Computed values

Within r²SCAN, monoclinic ordered GeSe0.5Te0.5 (space group Cm) is found to have a cell volume (8 atoms) of 206.6 Å³.
hexagonal Y6PtTe2 (space group P-62m) was studied in r²SCAN+rVV10, where its volume of the unit cell (Z = 1) equals 242.2 Å³ and its volume per atom equals 26.91 Å³.
Within PET-OMAD-S+D3(BJ) (machine-learned potential), rhombohedral ordered In0.5Al1.5O3 (space group R32) is found to have a unit-cell volume (hexagonal axes, 60 atoms) of 564.1 Å³.
tetragonal YAlO3 (space group I4/mcm) was studied in MACE-MPA-0 (machine-learned potential), where its cell volume V equals 206.5 Å³ and its number of atoms in the cell equals 20.
Within r²SCAN, LaMnGe3 (space group P63/mmc) is found to have a volume of the unit cell (10 atoms) of 200.8 Å³ and a volume per atom of 20.08 Å³.
Within vdW-DF2, LiCuAl2Se4 (space group I-4) is found to have a unit cell volume of 388.8 Å³, a number of formula units Z of 2 and a volume per atom of 24.30 Å³.
Within GGA-PBEsol, Mg2PbPBr3 (space group P4/mmm) is found to have a conventional cell volume (Z = 1) of 183.2 Å³.
Within GGA-PBEsol, Cu3InSb2 (space group I4/mmm) is found to have a conventional cell volume (12 atoms) of 228.5 Å³.
Within r²SCAN+rVV10, CsKSe2 (space group Pmc21) is found to have a unit cell volume of 264.2 Å³, a number of formula units Z of 2 and a volume per atom of 33.03 Å³.
Within HSE, triclinic ordered KSn2Se0.5S3.5 (space group P1) is found to have a volume of the unit cell (14 atoms) of 432.1 Å³.
Si2CGe (space group Cm) was studied in r²SCAN, where its cell volume (Z = 6) equals 363.3 Å³.
MgPbSn2Te4 (space group P2/m) was studied in PET-OMAD-S (machine-learned potential), where its volume of the conventional unit cell (Z = 1) equals 243.9 Å³.
trigonal B5C2N5 (space group P3m1) was studied in r²SCAN, where its unit cell volume equals 70.32 Å³, its number of atoms in the cell equals 12 and its volume per atom equals 5.860 Å³.
rhombohedral In3AlO6 (space group R-3) was studied in r²SCAN, where its volume of the conventional unit cell (hexagonal axes) equals 709.8 Å³ and its number of formula units Z equals 6.
PrSb2O4I (space group P4/mmm) was studied in GGA-PBE, where its cell volume equals 149.8 Å³, its number of atoms in the cell equals 8 and its volume per atom equals 18.73 Å³.
Within MACE-MPA-0 (machine-learned potential), Ti2Cd (space group Fmmm) is found to have a unit cell volume of 219.8 Å³ and a number of atoms in the cell of 12.